Computed values

1. TeS2 (space group C2), sheet, 1 layer: rev-vdW-DF2 (remark: doubtful: it relaxed to a cell whose proportions differ from the given one's by over 8%) cleavage energy 0.34 J/m2
2. GaAlSe3 (space group Cmc21), sheet, 2 layers: rVV10 cleavage energy 0.36 J/m2
3. InNbO3 (space group #148), sheet, thickness of 4 layers: r2SCAN+rVV10 cleavage energy 0.30 J/m2
4. BiSbSeTe2 (space group #8), sheet, thickness of 2 layers: PET-OMat-S+D3(BJ) (machine-learned potential) cleavage energy 0.40 J/m2
5. HfZrVS6 (space group Cm), sheet, 2 layers: r2SCAN+D3(BJ) cleavage energy 0.38 J/m2
6. SbAt3 (space group #148), sheet, thickness of 3 layers: optB88-vdW cleavage energy 0.26 J/m2
7. 1T-CoSe2, sheet, thickness of 3 layers: LDA cleavage energy 0.71 J/m2
8. WMoSSe3 (space group #10), sheet, thickness of 2 layers: HSE06+D3 cleavage energy 0.37 J/m2
9. PdNb2S2Se4 (space group #12), sheet, 1 monolayer: rVV10 cleavage energy 0.45 J/m2
10. HfTaS2Se2 (space group #8), sheet, thickness of 2 layers: optB88-vdW cleavage energy 0.48 J/m2
11. Bi2Te3 (space group R3m), sheet, 1 layer: rVV10 cleavage energy 0.41 J/m2
12. HfZrTaS6 (space group #149), sheet, thickness of 2 layers: r2SCAN+D3(BJ) cleavage energy 0.40 J/m2
13. SnGeS2Se2 (space group #8), sheet, thickness of 4 layers: SevenNet-0+D3(BJ) (machine-learned potential) cleavage energy 0.30 J/m2
14. Hf2ZrTiTe8 (space group #12), sheet, thickness of 2 layers: r2SCAN+D3(BJ) cleavage energy 0.38 J/m2